DFT results

Within HSE06+D3(BJ), ordered In0.375Ga0.625Se0.625S0.375 [P3m1] (ε_biax = -0.75% in the (0001) plane) is found to have a minimum optical phonon frequency ω_min at the Γ point (imaginary modes negative) of 15.44 cm-1.

Within LDA+SOC, CaYPS [R3m] is found to have a calculated min. direct gap of 1.115 eV.

Within r2SCAN, La3PN5 [I4/mcm] is found to have an electronic density of states at the Fermi level N(E_F) of 0.32 per eV per atom.

A pair made of a substitutional C impurity and a substitutional Zn impurity in Si was studied in r2SCAN, where its association energy (C(Si)^{0} + Zn(Si)^{0} → (C(Si)–Zn(Si))^{0}, positive means attraction) equals 0.57 eV, its association energy (C(Si)^{0} + Zn(Si)^{-} → (C(Si)–Zn(Si))^{-}, positive means attraction) equals 0.59 eV and its association energy (C(Si)^{0} + Zn(Si)^{2-} → (C(Si)–Zn(Si))^{2-}, positive means attraction) equals 0.57 eV.